NiRuB<sub>2</sub>O<sub>6</sub> (R-3), temperature: 300 by r²SCAN+U (remark: without scattering by spins) → r2SCAN+U Boltzmann-transport lattice thermal conductivity κ<sub>l</sub> along the highest-κ direction at 300 K 19.36 W m⁻¹ K⁻¹, r2SCAN+U BTE mean phonon thermal conductivity at 300 K neglecting phonon-isotope scattering 18.22 W m⁻¹ K⁻¹, κ<sub>ph</sub>,a (300 K, r2SCAN+U BTE) 19.36 W m⁻¹ K⁻¹, lattice thermal conductivity along the b axis at 300 K (BTE, r2SCAN+U) 19.36 W m⁻¹ K⁻¹, c-axis lattice thermal conductivity at 300 K from the Boltzmann transport equation with r2SCAN+U 14.53 W m⁻¹ K⁻¹
O'3-NaNiO2 (C2/m), temperature: 300 by r²SCAN+U (remark: without scattering by spins) → r2SCAN+U Boltzmann-transport lattice thermal conductivity κ<sub>l</sub> along the highest-κ direction at 300 K 29.68 W m⁻¹ K⁻¹, r2SCAN+U BTE mean phonon thermal conductivity at 300 K neglecting phonon-isotope scattering 17.35 W m⁻¹ K⁻¹, κ<sub>ph</sub>,a (300 K, r2SCAN+U BTE) 13.13 W m⁻¹ K⁻¹, lattice thermal conductivity along the b axis at 300 K (BTE, r2SCAN+U) 29.68 W m⁻¹ K⁻¹, c-axis lattice thermal conductivity at 300 K from the Boltzmann transport equation with r2SCAN+U 8.59 W m⁻¹ K⁻¹